Q: What does r2SCAN+rVV10 with HSE06 band edges give for a S-on-Cd antisite (SCd) in ordered Hg0.75Cd0.25S (Pmn2_1) (at the defect's most favorable μ limit) (remark: further charges may be stable)?
A: The formation energy with Fermi level in mid gap is 1.41 eV.

Q: What does r2SCAN with HSE06 band edges give for an Y monovacancy (VY) in Y4Si2O7S3 (I4_1/amd) (16h site at (0, 0.01, 0.34), under the most favorable growth conditions for the defect) (remark: further charges may be stable)?
A: The formation energy with Fermi level in mid gap is 0.13 eV.